Computed values

MnFe₃ (Fm-3m) was studied in r2SCAN, where its mean atoms-in-molecules (AIM) charge on Mn equals 0.28 e and its mean atoms-in-molecules (AIM) charge on Fe equals -0.09 e.